formula	space group	system	method	remark	result
N3SiTi4	P63/mmc	for T = 600 K	DFT (r2SCAN)	metallic, and in good metals electrons carry most of the heat; by r2SCAN, their part is 20 W/(m K) at 300 K; the lattice part leaves out scattering by electrons, so may be too high	lattice thermal conductivity 7.0 W/(m K); isotopically pure lattice thermal conductivity 7.1 W/(m K); lattice thermal conductivity in 100 nm grains 5.5 W/(m K); lattice thermal diffusivity 2.0 mm²/s; isochoric heat capacity 3.53 MJ/(m³ K); heat capacity weighted anharmonic linewidth percent of frequency 2.8
Fe5NbV4	P4/mmm	-	DFT (r2SCAN)	-	field gradient Vzz (Nb) -0.32 ×10²¹ V/m²; field gradient's asymmetry (Nb) 0.00; quadrupole coupling size (Nb) 2.47 MHz; highest NQR line (Nb) 0.412 MHz
Cu4Sc3Si4	Immm	-	anisotropic Eliashberg theory in r2SCAN	-	superconducting temperature by anisotropic Eliashberg theory in r2SCAN, with any correction for spin-orbit coupling 0.0 K
Ag5Zr	P4/mmm	-	DFT (r2SCAN)	-	energy of formation 0.01 eV per atom
Ca2GaP2Rh5	P4/mbm	-	DFT (r2SCAN)	-	electrons per atom (filled shells, Rh 4d) 8.4; band centre from the Fermi level (filled shells, Rh 4d) -2.98 eV; electrons per atom (filled shells, Ga 4s) 1.2; band centre from the Fermi level (filled shells, Ga 4s) -7.09 eV; electrons per atom (filled shells, Ga 4p) 2.4; band centre from the Fermi level (filled shells, Ga 4p) -3.08 eV
TiSn3C4	P3m1	-	DFT (r2SCAN)	-	lowest optical phonon at the zone centre (negative if imaginary) 74.68 cm⁻¹; lattice thermal conductivity across the c axis at 300 K 101.7 W/(m K)
CdCl8Cu3	C2/m	-	r2SCAN+U+rVV10	-	calculated least direct gap 1.12 eV
Hf2N2O	P1	missing O atom, site at 0.52 0.99 0.7, multiplicity 1, Wyckoff letter a	r2SCAN with HSE06 band edges	further charges may be stable	zero phonon line (hole capture at charge +1) 1.73 eV; relaxation energy (hole capture at charge +1) 0.75 eV; mean phonon energy (hole capture at charge +1) 46 meV; lower bound on the Huang Rhys factor (hole capture at charge +1) 16.3; classical barrier to nonradiative capture (hole capture at charge +1) 0.32 eV; emission peak if radiative (hole capture at charge +1) 0.97 eV
Li3NpV2Se6	P-1	-	r2SCAN shifted to the HSE06 gap	-	calculated onset above band gap 0.13 eV; onset of direct absorption at 10 per μm 1.48 eV; direct absorption at 589 nm 7.5 per μm; efficiency of an ideal solar cell 0.5 μm thick by direct absorption 29.7 %
W2Ta3Ni	P4/mmm	-	AM05	-	density of states within about 0.2 eV of the Fermi level 0.956 states/eV per atom
hexagonal ErH3	-	-	r2SCAN + SOC	The undoped crystal's own electrons and holes change the coefficient by 10 μV/K or more up to 10¹⁹ per cm³ at 300 K, up to 10²⁰ at 600 K and up to 10²⁰ at 900 K, and the second set's often at heavier doping and lower temperature too. Those values hang on the gap, and on giving electrons and holes the same relaxation time. r2SCAN can close a real gap. In the DFT code and without spin-orbit coupling, HSE06 gives these bands a gap of 0.15 eV	undoped conductivity over relaxation time (a, 300 K) 2.7 ×10¹⁸ per Ω m s; undoped conductivity over relaxation time (a, 600 K) 4.3 ×10¹⁸ per Ω m s; undoped conductivity over relaxation time (a, 900 K) 6.2 ×10¹⁸ per Ω m s; undoped conductivity over relaxation time (c, 300 K) 2.7 ×10¹⁸ per Ω m s; undoped conductivity over relaxation time (c, 600 K) 4.3 ×10¹⁸ per Ω m s; undoped conductivity over relaxation time (c, 900 K) 6.1 ×10¹⁸ per Ω m s
LaMn2O12Sr3W2	P1	for T = 600 K	r2SCAN+U	-	frequency below which heat is carried (50%) 50 cm-1; frequency below which heat is carried (90%) 147 cm-1